DFT results

## ordered CdSe0.5S0.5 in I-42d, No. 122, temperature: 300, bands: hse06, carriers: electrons, doping: 19
AMSET without the carriers' screening of phonons (r²SCAN's bands fitted to HSE06's, with spin-orbit coupling) results
n-type carrier mobility at 300 K computed with AMSET: 320 cm²/Vs
electron mobility μe at 300 K along the second-highest-mobility axis (AMSET): 309 cm²/Vs
POP share of the total electron scattering rate at 300 K (pure crystal): 93 %
inverse electron lifetime due to polar phonons in the impurity-free crystal at 300 K: 34.8 per ps
AMSET carrier mobility at an n-type doping level of 10¹⁹ cm⁻³ and T = 300 K: 167 cm²/Vs
AMSET n-type conductivity at 300 K for n = 10¹⁹ cm⁻³: 267 S/cm

## NaCu7Ti2Se8 in F-43m, No. 216, temperature: 300, bands: hse06, carriers: electrons, doping: 19
AMSET without the carriers' screening of phonons (r²SCAN's bands fitted to HSE06's, with spin-orbit coupling) results
n-type carrier mobility at 300 K computed with AMSET: 2 cm²/Vs
electron mobility μe at 300 K along the second-highest-mobility axis (AMSET): 2 cm²/Vs
POP share of the total electron scattering rate at 300 K (pure crystal): 74 %
inverse electron lifetime due to polar phonons in the impurity-free crystal at 300 K: 96.8 per ps
AMSET carrier mobility at an n-type doping level of 10¹⁹ cm⁻³ and T = 300 K: 1 cm²/Vs
AMSET n-type conductivity at 300 K for n = 10¹⁹ cm⁻³: 2 S/cm